Calculated properties

Calculations on CoMn3Ni12 [P4/mmm] with r²SCAN + spin-orbit coupling yield a MAE/V of 0.18 MJ/m³, a magnetic anisotropy energy (MAE) of 0.013 meV per magnetic atom, a magnetocrystalline anisotropy field μ₀H_A of 0.33 T, a hardness parameter κ of 0.34, an upper limit of the energy product of 280 kJ/m³ and a spin contribution to the magnetization of 1.40 T.

With r²SCAN + spin-orbit coupling, we obtain for Co3Pd3Pt2 [Cmmm] a MAE/V of 1.59 MJ/m³, a magnetic anisotropy energy (MAE) of 0.36 meV per magnetic atom, a magnetocrystalline anisotropy field μ₀H_A of 4.7 T, a hardness parameter κ of 1.67, an upper limit of the energy product of 142 kJ/m³ and a spin contribution to the magnetization of 0.85 T.

Calculations on MnPt15In4 [P4/mmm] with r²SCAN + spin-orbit coupling yield a MAE/V of -0.52 MJ/m³, a magnetic anisotropy energy (MAE) of -1.0 meV per magnetic atom and a spin contribution to the magnetization of 0.16 T.

Calculations on CoMn6Ru [Cmmm] with r²SCAN + spin-orbit coupling yield a MAE/V of 0.39 MJ/m³, a magnetic anisotropy energy (MAE) of 0.038 meV per magnetic atom, a magnetocrystalline anisotropy field μ₀H_A of 1.0 T, a hardness parameter κ of 0.73, an upper limit of the energy product of 185 kJ/m³ and a spin contribution to the magnetization of 0.97 T.